First-principles data

According to r2SCAN+rVV10, FrLiCdTe₂ (I4̄m2) has a Vzz at the Fr nucleus of -3.82 ×10²¹ V/m², a quadrupole asymmetry parameter for francium of 0.00, a Vzz at the Li nucleus of -0.028 ×10²¹ V/m², a quadrupole asymmetry parameter for lithium of 0.00, an unsigned quadrupole coupling constant (QCC) of Li of 0.027 MHz and a highest NQR transition frequency for Li of 0.014 MHz.
At the r2SCAN+rVV10 level, RbTl₂Cu₂Br₇ (R32) shows a formation energy of -0.74 eV per atom.
At the r2SCAN with hybrid band edges level, the a-Y₀.₇Hf₀.₃O₁.₂N₀.₃/GaN heterojunction (remark: a learned potential made the glass) shows a valence band discontinuity (barrier for holes) of 0.003 eV.
According to DFT-r2SCAN, ZrNbB₄ (P6/mmm) has a bulk elastic modulus of 268 GPa.
According to PBEsol+DMFT, VPtSe₃Te (Cm) ((100) biaxial strain, ε = +1%) has a largest lasting magnetic moment of any d shell in the paramagnetic regime of 1.253 Bohr magnetons and a maximum equal-time d-shell moment of 2.054 Bohr magnetons.
According to r2SCAN+rVV10, Ni2Cu3 (P-3m1) has a formation energy of 0.33 eV per atom.
According to HSE06 + SOC, electrons in InP4N7 (Pmn21) has a S (600 K, doping 1e+18 cm⁻³) of -658 μV/K, a S (600 K, doping 1e+19 cm⁻³) of -462 μV/K, a S (600 K, doping 1e+20 cm⁻³) of -282 μV/K and a S (600 K, doping 1e+21 cm⁻³) of -138 μV/K.
According to DFT-r2SCAN, the 119Sn Mössbauer effect in Au₈In₃Sn (Cm) has a Sn isomer shift relative to CaSnO₃ or SnO₂ of 2.17 mm/s, a QS(Sn) of -0.36 mm/s, a Vzz at the Sn nucleus of 4.09 ×10²¹ V/m² and a quadrupole asymmetry parameter for tin of 0.62.
At the DFT-r2SCAN level, a neutral tin vacancy (VSn) in La₃Mn₄Sn₄ (Immm) (Wyckoff position 4h (0, 0.2, 0.5), in the Sn-rich limit) shows an unrelaxed defect formation energy of 2.97 eV and a variation of the total magnetic moment of 0.0 Bohr magnetons.
According to DFT-HSE06, C₆H₈O₆ (P2₁) has a theoretical energy band gap of 6.19 eV.
According to r2SCAN+U+rVV10, KAgFeCl5 (C2/c) has an electron effective mass along b of 19 m_0 and an electron effective mass at 9° from the normal to the ab plane of 22 m_0.
According to r2SCAN+U, ScWO₄ (Cmmm) has a volume per atom of 11.7 Å³/atom.